SiO₂(101) (I4̄2d)/CaSb₂O₆(112̄0) junction by r²SCAN+rVV10 => shortest distance across the interface 1.64 Å
Ta(111)/BaNiF₆(112̄0) junction by r²SCAN+rVV10 => shortest distance across the interface 1.94 Å, interfacial dipole -3.09 eV
ZrS(001)/GaSb(110) junction by r²SCAN+rVV10 => shortest distance across the interface 2.90 Å, interfacial dipole -1.14 eV
CoSi₂(110)/Zn₂V₂O₇(021) junction by r²SCAN+rVV10 => shortest distance across the interface 1.72 Å, interfacial dipole -0.74 eV